cubic Ca3GeCl3 in Pm-3m, cubic by G0W0 from r2SCAN → band narrowing at E_F from r2SCAN to G0W0 12 %, occupied quasiparticle bandwidth from one-shot GW on r2SCAN 0.87 eV, quasiparticle renormalization factor Z at E_F from G₀W₀ on top of r²SCAN 0.52